First-principles data

formula  symmetry  case  functional  remark  result
tetragonal CuAlSnSe4  I-4  N_Se  r2SCAN+rVV10 with HSE06 band edges  further charges may be stable  unpaired-electron count n_unp at a net charge of 0 1; unpaired-electron count n_unp at a net charge of -1 0.00
cubic CoAl (110)/orthorhombic CrB (111) junction  -  -  r2SCAN+rVV10  -  W_sep 4.06 J m-2; shortest nearest-neighbour distance across the interface 2.00 Å; CPD -0.110 eV
tetragonal Nb2Co2GaSb  I-42d  -  r2SCAN  -  reciprocal of the direction-averaged inverse hole effective mass 0.564 m₀
Ba4Ge3S9Cl2  P63  -  r2SCAN+rVV10  -  Pugh's ductility index (B/G) 2.21; longitudinal wave speed c_L 3.52 km/s; transverse sound velocity 1.87 km/s; Debye sound velocity v_D 2.09 km/s; Debye characteristic temperature 206 K; κ_ph,min 0.44 W m⁻¹ K⁻¹
triclinic C7H16F3NO3S  P-1  -  HSE06  -  computed smallest valence-to-conduction band separation at the same k-point 7.92 eV; computed band-gap energy (incl. SOC) 7.87 eV
perovskite europium manganite  -  -  r2SCAN+U  -  net magnetic moment μ 2.0 μ_B/atom
rhombohedral MgTe6O13  R-3  at 300 K  r2SCAN  -  intragrain lattice thermal conductivity along a for a grain size of 100 nm 1.4 W m⁻¹ K⁻¹; lattice thermal conductivity along the b axis within a single 100 nm grain 1.4 W m⁻¹ K⁻¹; intragranular κ_lat along the c axis (grain size 100 nm) 1.2 W m⁻¹ K⁻¹
W8Fe  I4/mmm  -  r2SCAN  -  d ln M/d ln V 1.77; incompressibility K 297 GPa
orthorhombic LaCmS3  Pnma  -  r2SCAN shifted to the HSE06 gap  -  computed absorption onset relative to the band gap 0.72 eV; direct absorption onset at α = 10 μm⁻¹ 3.00 eV; direct optical absorption coefficient α at λ = 589 nm 0.77 per μm; photovoltaic efficiency limit of a 0.5 μm film from direct optical transitions 12.9 %
hexagonal LaThCo2Ni8  P6/mmm  -  PBEsol  -  bulk modulus K 165 GPa
tetragonal BeInBS4  I-4  -  r2SCAN  -  net magnetic moment μ 0.0 μ_B/atom
triclinic C6H11N2O4P  P-1  -  HSE06  -  computed band-gap energy 4.9 eV